TlBiZr2Se6 (R-3)
functional: DFT (r2SCAN)
minimum directional electron effective mass: 2.26 m_0
maximum directional electron effective mass: 2.39 m_0
energy separation to the next conduction band at the CBM: 0.17 eV
minimum CB to CB+1 separation ΔE_min around the CBM: 0.02 eV
splitting between the spin-up and spin-down conduction band minima: 0.00 eV
hole effective mass in the lightest direction: 0.74 m_0